Computed values

Task: estimate the r2SCAN result for rhombohedral SrPdGa₂ in R3̄m.
Answer: average Bader charge of Sr 1.37 e, average Bader charge of Pd -1.01 e and average Bader charge of Ga -0.18 e

Task: estimate the r2SCAN result for trigonal Ba₂Sr in P3̄m1.
Answer: average Bader charge of Ba 0.17 e and average Bader charge of Sr -0.33 e

Task: estimate the r2SCAN result for hexagonal SrRh₆P₄ in P6̄m2.
Answer: average Bader charge of Sr 1.34 e, average Bader charge of Rh -0.09 e and average Bader charge of P -0.20 e

Task: estimate the r2SCAN+rVV10 result for monoclinic SrIn₂NpCl₈ in P2/m.
Answer: average Bader charge of Sr 1.65 e, average Bader charge of In 1.04 e, average Bader charge of Np 2.16 e and average Bader charge of Cl -0.73 e

Task: estimate the r2SCAN+rVV10 result for orthorhombic Na₂LiCaCl₅ in Cmc2₁.
Answer: average Bader charge of Na 0.90 e, average Bader charge of Li 0.90 e, average Bader charge of Ca 1.58 e and average Bader charge of Cl -0.85 e

Q: What does r2SCAN+rVV10 give for trigonal Cs₂KBi₂Br₉ in P3̄m1?
A: The average Bader charge of Cs is 0.87 e, the average Bader charge of K is 0.91 e, the average Bader charge of Bi is 1.48 e and the average Bader charge of Br is -0.62 e.

Q: What does r2SCAN give for monoclinic Li₅AmO₆ in C2/m?
A: The average Bader charge of Li is 0.90 e, the average Bader charge of Am is 2.53 e and the average Bader charge of O is -1.17 e.

Task: estimate the r2SCAN result for orthorhombic WMoNi₄ in Pmmm.
Answer: average Bader charge of W 0.64 e, average Bader charge of Mo 0.61 e and average Bader charge of Ni -0.31 e